Calculated properties

r2SCAN+rVV10 predicts that Ba8NiAu2 [C2/m] has a volumetric mass density of 4.75 g/cm3.